Calculated properties

r²SCAN predicts that KCr2Si2O8 (space group C2/m, no. 12) has a unit-cell volume of 257.4 Å³, a number of atoms in the cell of 26 and a volume per atom of 9.900 Å³.
r²SCAN gives Zn2(HCO2)3(OH) (space group P1, no. 1) a unit-cell volume (16 atoms) of 156.8 Å³ and a volume per atom of 9.800 Å³.
B3LYP gives rock-salt KBr a unit-cell volume (Z = 4) of 306.6 Å³.
GGA-PBEsol predicts that MgLaAgP2 (space group P3m1, no. 156) has a unit-cell volume (5 atoms) of 106.6 Å³.
HSE predicts that CaCd3O4 (space group Cmmm) has a unit-cell volume (16 atoms) of 210.7 Å³.
MACE-MPA-0 (machine-learned potential) gives SrYAu2Al2 (space group Pmn21, no. 31) a unit-cell volume of 269.6 Å³ and a number of formula units Z of 2.
r²SCAN predicts that RbLiCl2 (space group P4/nmm, no. 129) has a unit-cell volume of 208.1 Å³ and a number of formula units Z of 2.
SevenNet-l3i5 (machine-learned potential) gives MgCdAlGa3O8 (space group R3m, no. 160) a unit-cell volume (hexagonal axes, 42 atoms) of 467.8 Å³ and a volume per atom of 11.14 Å³.
GGA-PBEsol gives CdTe2 (space group Pnnm, no. 58) a unit-cell volume (6 atoms) of 186.2 Å³.
GGA-PBEsol predicts that SiC3O8 (space group C2, no. 5) has a unit-cell volume (24 atoms) of 207.2 Å³ and a volume per atom of 8.635 Å³.
r²SCAN predicts that Pd5ZnAl6 (space group P2/m) has a unit-cell volume of 171.1 Å³ and a number of atoms in the cell of 12.
r²SCAN predicts that TlBa3N3 (space group P63/m, no. 176) has a unit-cell volume (Z = 2) of 341.3 Å³ and a volume per atom of 24.38 Å³.
r²SCAN gives SrPbTa2O6 (space group Fm-3m) a unit-cell volume of 528.7 Å³ and a number of formula units Z of 4.
r²SCAN predicts that La2GdO3 (space group P-3m1, no. 164) has a unit-cell volume of 97.26 Å³ and a number of atoms in the cell of 6.
r²SCAN gives Zr2NbCN2 (space group Imm2) a unit-cell volume (12 atoms) of 142.9 Å³.
r2SCAN+SOC gives Hf2Ti2N3 (space group Imm2) a unit-cell volume of 169.3 Å³, a number of atoms in the cell of 14 and a volume per atom of 12.09 Å³.
BLYP gives ZrTaMoSi6 (space group P2, no. 3) a unit-cell volume (Z = 1) of 141.5 Å³.
SOGGA11 gives NpRu2 (space group Fd-3m) a unit-cell volume of 391.4 Å³ and a number of formula units Z of 8.
HSE gives Ba2Sr2HfSnS8 (space group Pm, no. 6) a unit-cell volume of 407.1 Å³ and a number of formula units Z of 1.
DFT-LDA gives α-TeO2 (space group P41212) a unit-cell volume of 164.8 Å³ and a number of atoms in the cell of 12.
r²SCAN gives SrGeO3 (space group Pm-3m) a unit-cell volume of 55.00 Å³, a number of atoms in the cell of 5 and a volume per atom of 11.00 Å³.
r2SCAN+rVV10 predicts that CrTaTe4 (space group C2/m) has a unit-cell volume of 332.6 Å³ and a number of formula units Z of 2.
HSE gives LaLuAg2Cu2Zn6 (space group Imm2, no. 44) a unit-cell volume (Z = 2) of 428.5 Å³.
GGA-PBEsol predicts that Hf2VTiO8 (space group C222) has a unit-cell volume (24 atoms) of 298.7 Å³ and a volume per atom of 12.44 Å³.
r²SCAN predicts that LaSiPS2 (space group Cc, no. 9) has a unit-cell volume of 484.6 Å³, a number of atoms in the cell of 20 and a volume per atom of 24.23 Å³.
HSE predicts that SrMgAu2Si2 (space group P-3m1, no. 164) has a unit-cell volume of 121.7 Å³ and a number of formula units Z of 1.
r2SCAN+rVV10 predicts that rock-salt RbH (space group Fm-3m, no. 225) has a unit-cell volume of 210.4 Å³, a number of atoms in the cell of 8 and a volume per atom of 26.30 Å³.
SevenNet-0 (machine-learned potential) gives CoSi2 (space group Cmce, no. 64) a unit-cell volume of 304.5 Å³ and a number of atoms in the cell of 24.
GGA-PBEsol gives Mg6STe5 (space group C2/m, no. 12) a unit-cell volume (Z = 2) of 583.4 Å³.
EAM (force field) gives Au7Cu (space group C2/m, no. 12) a unit-cell volume of 256.2 Å³, a number of formula units Z of 2 and a volume per atom of 16.01 Å³.
GGA-PBE gives Cd8S2Se3Te3 (space group Pmm2, no. 25) a unit-cell volume of 431.5 Å³ and a number of formula units Z of 1.
PET-OMat-S+D3(BJ) (machine-learned potential) predicts that MgBiSbF12 (space group P1, no. 1) has a unit-cell volume of 213.2 Å³, a number of atoms in the cell of 15 and a volume per atom of 14.21 Å³.